## tetragonal zinc selenate (I-4, #82)
r2SCAN results
magnetic moment: 0.00 μB/formula unit

## trigonal Sn4AsP3 (P-3, #147)
r2SCAN+rVV10 results
net moment: 0.00 μB/formula unit